Calculated properties

With r2SCAN, we obtain for PbP₂O₆ (P2₁/c) an electron DOS effective mass of 1.6 mₑ, an effective DOS N_c (T = 300 K) of 4.9e+19 cm⁻³, an energy separation to the next conduction band of 0.00 eV, a hole eff. mass of 9.9 mₑ, a hole DOS mass m_dh of 10 mₑ and a valence band effective density of states N_v at room temperature of 8.5e+20 cm⁻³. With r2SCAN, we obtain for Pd₉Au₂In (P4/mmm) a V_zz(In) of -1.60 ×10²¹ V/m², an In quadrupolar asymmetry parameter η_Q of 0.00, a size of the In NMR quadrupolar coupling C_Q of 29.9 MHz and a maximum indium nuclear quadrupole resonance (NQR) frequency of 4.98 MHz. With r2SCAN+rVV10, we obtain for the tetragonal MoO₂(001)/NaCl-type KI(100) interface a shortest interatomic distance across the interface of 2.79 Å and an interfacial dipole energy of 0.91 eV. With r2SCAN, we obtain for LiCd₂InTe₃Se (Cm) an E_f of -0.73 eV atom⁻¹. Calculations on TiNi₅Cu₁₀ (Cmmm) with MACE-MPA-0 (machine-learned potential) yield an atomic volume of 11.9 Å3/atom. With PBEsol with spin–orbit coupling, we obtain for LaTe₃ (Cmcm) a ρ (I ∥ a) at room temperature of 19 micro-ohm cm, a ρ (I ∥ b) at room temperature of 2800 micro-ohm cm and a resistivity ρ_c at room temperature of 20 micro-ohm cm. Calculations on Nb₂Ni₂Ir (P4/mbm) with r2SCAN yield a V_zz(Nb) of 1.70 ×10²¹ V/m², a Nb quadrupolar asymmetry parameter η_Q of 0.93, a size of the Nb NMR quadrupolar coupling C_Q of 13.1 MHz, a maximum niobium nuclear quadrupole resonance (NQR) frequency of 2.03 MHz, a V_zz(Ni) of 6.78 ×10²¹ V/m² and a Ni quadrupolar asymmetry parameter η_Q of 0.39. Calculations on electrons in AlZrSbO6 (P42nm) with HSE06 with spin–orbit coupling yield a Seebeck coefficient S at T = 900 K and doping concentration 1e+18 cm⁻³ of -660 uV/K, a Seebeck coefficient S at T = 900 K and doping concentration 1e+19 cm⁻³ of -463 uV/K, a Seebeck coefficient S at T = 900 K and doping concentration 1e+20 cm⁻³ of -271 uV/K and a Seebeck coefficient S at T = 900 K and doping concentration 1e+21 cm⁻³ of -118 uV/K.